| compound | space group | system | expt. | functional | remark | result |
|---|---|---|---|---|---|---|
| NiAgCu2 | P4/mmm, #123 | - | - | MACE-MPA-0 (machine-learned potential) | without LO-TO splitting | maximum zone-center phonon frequency (no LO-TO splitting) 220 cm^-1 |
| KO3Br | R3m, #160 | biaxially strained by +3.6% in the (0001) plane | - | GLLB-SC | - | CBM effective mass 0.76 m_0 |
| RuCuAl2 | P4/mmm, #123 | - | - | PET-OMAD-S (machine-learned potential) | - | enthalpy of formation -0.5 eV atom⁻¹ |
| Ti3Sn2C2 | P-3m1, #164 | - | - | DFT (r2SCAN) | - | average volume per atom 15 A^3/atom |
| strontium hydroxide chloride (Sr(OH)Cl) | P63mc, #186 | - | - | r2SCAN+rVV10 | - | mass per unit volume 3.19 g cm⁻³; E_hull (compound itself excluded from the hull) -42 meV atom⁻¹; E_coh 4.51 eV atom⁻¹ |
| Fr6Te2BrCl | P4mm, #99 | - | - | r2SCAN+rVV10 | - | theoretical band gap 1.7 eV |
| MnCoAlB2 | Cmcm, #63 | - | - | DFT (r2SCAN) | - | enthalpy of formation -0.3 eV atom⁻¹ |
| Cr2CCl2 | R-3m | - | - | r2SCAN+rVV10 | - | net magnetic moment μ 0.0 μB per atom |
| Ba3Hg2Cd6Zn4 | I4/mmm | - | - | DFT (r2SCAN) | - | average volume per atom 26 A^3/atom |
| VNbC | P3m1 | on the lattice of TaNbC | - | LDA+SOC | - | D(E) averaged from about 0.2 eV below to about 0.2 eV above E_F 0.713 states/eV per atom |
| cotunnite (lead(II) chloride) | Pnma, #62 | - | formation enthalpy = -359.6 kJ/mol (PbCl2 structure) | r2SCAN+rVV10 | - | enthalpy of formation -1.5 eV atom⁻¹ |
| zinc-blende ZnS | F-43m, #216 | under uniaxial strain of +2% in the [110] direction, other dimensions fixed | unstrained ZnS (β, F-43m): band gap = 3.54 eV (300 K) | HSE06@PBE | - | theoretical band gap 3.3 eV |
| silicon mononitride (SiN) | Pbca, #61 | substitutional aluminum impurity at the silicon site | - | the study of a defect (r2SCAN, against HSE06's band edges) | - | defect formation energy E_f (E_F at midgap, most favorable chemical potentials) 0.44 eV |
| Ba2CuO2F2 | I4/mmm, #139 | - | - | DFT (r2SCAN) | - | average volume per atom 16 A^3/atom |
| Er3Cu4Ge4 | Immm | - | - | DFT (r2SCAN) | 4f moments left out | net magnetic moment μ 0.0 μB per atom |
| NaBiO2 | C2/c, #15 | - | - | DFT (r2SCAN) | - | electron density-of-states effective mass 0.45 m_0; m*_e along the lightest axis 0.28 m_0; maximum directional electron effective mass 0.85 m_0; energy separation to the next conduction band at the CBM 1.61 eV; density of states effective mass of holes m_dh 1.08 m_0; m_h* along the lightest direction 0.45 m_0 |
| BaNiSb | P-6m2, #187 | - | - | DFT (r2SCAN) | - | average volume per atom 28 A^3/atom |
| S3Cl | C2, #5 | - | - | r2SCAN+D4 | - | net magnetic moment μ 0.0 μB per atom |
| Tm2S3 | P-1 | - | Tm2S3 (cubic): band gap = 2.43 eV | hybrid DFT (HSE06) | 4f levels left out | theoretical band gap 3.0 eV |
| LiHg3 | P63/mmc, #194 | - | superconducting temperature = 1.7 K (DO_19) | isotropic Eliashberg theory in PBEsol | - | superconducting transition temperature from isotropic Eliashberg theory 1.6 K |
| Rb3Ag2O4 | Cmcm | - | - | DFT (r2SCAN) | - | mass per unit volume 4.81 g cm⁻³; E_hull (compound itself excluded from the hull) -7 meV atom⁻¹; E_coh 3.04 eV atom⁻¹ |
| BaPbTi2O6 | I4mm, #107 | - | - | DFT-PBE | - | shear modulus G 35.5 GPa; Young's modulus 89 GPa |
| BaGaSn | P63/mmc, #194 | - | - | DFT (r2SCAN) | - | enthalpy of formation -0.7 eV atom⁻¹ |
| LiN | Immm | - | - | DFT (r2SCAN) | - | mass per unit volume 1.93 g cm⁻³; E_coh 3.52 eV atom⁻¹ |